r2SCAN+U run on BiCoO3 (Pnma, orthorhombic) finished: electron effective mass m_n* (density of states) = 9.6 mₑ, effective density of states in the conduction band at 300 K = 7.5e+20 per cm³, ΔE to next CB (same spin) = 0.00 eV, hole eff. mass = 1.5 mₑ, hole DOS effective mass = 2.7 mₑ, effective density of states in the valence band at 300 K = 1.1e+20 per cm³
DFT-r2SCAN run on Y3SbS6 (Cmc21) finished: electron effective mass m_n* (density of states) = 1.7 mₑ, effective density of states in the conduction band at 300 K = 5.5e+19 per cm³, E_CB2 − E_CB1 = 0.43 eV, hole eff. mass = 1.9 mₑ, hole DOS effective mass = 3.3 mₑ, effective density of states in the valence band at 300 K = 1.5e+20 per cm³
DFT-r2SCAN run on barium fluorapatite (Ba5(PO4)3F) finished: electron effective mass m_n* (density of states) = 0.52 mₑ, effective density of states in the conduction band at 300 K = 9.5e+18 per cm³, E_CB2 − E_CB1 = 0.62 eV, hole eff. mass = 11 mₑ, hole DOS effective mass = 12 mₑ, effective density of states in the valence band at 300 K = 9.8e+20 per cm³
DFT-r2SCAN run on Rb2BiNpO6 (Fm-3m, cubic) finished: electron effective mass m_n* (density of states) = 48 mₑ, effective density of states in the conduction band at 300 K = 8.5e+21 per cm³, E_CB2 − E_CB1 = 0.82 eV, hole eff. mass = 6.4 mₑ, hole DOS effective mass = 21 mₑ, effective density of states in the valence band at 300 K = 2.4e+21 per cm³
r2SCAN+U run on BaLaFeO4 (Pnma, orthorhombic) finished: electron effective mass m_n* (density of states) = 12 mₑ, effective density of states in the conduction band at 300 K = 1e+21 per cm³, ΔE to next CB (same spin) = 0.00 eV, hole eff. mass = 3.4 mₑ, hole DOS effective mass = 4.2 mₑ, effective density of states in the valence band at 300 K = 2.2e+20 per cm³
r2SCAN+rVV10 run on AgCdScBr6 (P-31c, trigonal) finished: electron effective mass m_n* (density of states) = 3.0 mₑ, effective density of states in the conduction band at 300 K = 1.3e+20 per cm³, E_CB2 − E_CB1 = 0.00 eV, hole eff. mass = 1.9 mₑ, hole DOS effective mass = 6.3 mₑ, effective density of states in the valence band at 300 K = 4e+20 per cm³
DFT-r2SCAN run on Bi2WO6 (Pca2_1, orthorhombic) finished: electron effective mass m_n* (density of states) = 3.4 mₑ, effective density of states in the conduction band at 300 K = 1.6e+20 per cm³, E_CB2 − E_CB1 = 0.01 eV, hole eff. mass = 4.3 mₑ, hole DOS effective mass = 5.2 mₑ, effective density of states in the valence band at 300 K = 3e+20 per cm³
r2SCAN+U+rVV10 run on CsLiVCl6 (P312, trigonal) finished: electron effective mass m_n* (density of states) = 12 mₑ, effective density of states in the conduction band at 300 K = 1.1e+21 per cm³, ΔE to next CB (same spin) = 0.00 eV, energy offset to the CBM of the other spin channel = 0.85 eV, hole eff. mass = 13 mₑ, hole DOS effective mass = 7.9 mₑ
DFT-r2SCAN run on EuAlF6 (Fm-3m) finished: electron effective mass m_n* (density of states) = 9.2 mₑ, effective density of states in the conduction band at 300 K = 7e+20 per cm³, energy offset to the CBM of the other spin channel = 3.76 eV, hole eff. mass = 39 mₑ, hole DOS effective mass = 23 mₑ, effective density of states in the valence band at 300 K = 2.7e+21 per cm³
DFT-r2SCAN run on Bi2(SO4)3 (P21/c) finished: electron effective mass m_n* (density of states) = 2.2 mₑ, effective density of states in the conduction band at 300 K = 8.1e+19 per cm³, E_CB2 − E_CB1 = 0.01 eV, hole eff. mass = 5.0 mₑ, hole DOS effective mass = 4.6 mₑ, effective density of states in the valence band at 300 K = 2.5e+20 per cm³
r2SCAN+rVV10 run on C16H11N3 (P-1) finished: electron effective mass m_n* (density of states) = 6.9 mₑ, effective density of states in the conduction band at 300 K = 4.6e+20 per cm³, E_CB2 − E_CB1 = 0.18 eV, hole eff. mass = 4.4 mₑ, hole DOS effective mass = 5.1 mₑ, effective density of states in the valence band at 300 K = 2.9e+20 per cm³
r2SCAN+U run on LiCrBO3 (P-1, triclinic) finished: electron effective mass m_n* (density of states) = 5.0 mₑ, effective density of states in the conduction band at 300 K = 2.8e+20 per cm³, ΔE to next CB (same spin) = 0.10 eV, hole eff. mass = 5.5 mₑ, hole DOS effective mass = 8.7 mₑ, effective density of states in the valence band at 300 K = 6.4e+20 per cm³